DFT results

| Crystal | Symmetry | Functional | Result |
|---|---|---|---|
| CaSnS3 | P4mm | PBEsol | volume of the conventional unit cell 128.8 Å³; number of formula units Z 1; volume per atom 25.76 Å³ |
| 2H-WSe2 | P63/mmc | LDA | cell volume (6 atoms) 117.1 Å³ |
| Mg4Pd3Cu | R-3m | optPBE-vdW | cell volume V (hexagonal axes, 24 atoms) 387.0 Å³ |
| cubic Ni₆Sn₂B | Fm3̄m | r²SCAN+rVV10 | unit-cell volume 425.9 Å³; number of atoms in the cell 36 |